First-principles data

## HfZrS6 (Pm), scheme: MBD-FI, parts: layers
HSE06 without dispersion (on r2SCAN+rVV10's structures) results
exfoliation energy in HSE06 without a dispersion term: -1.9 meV/Å²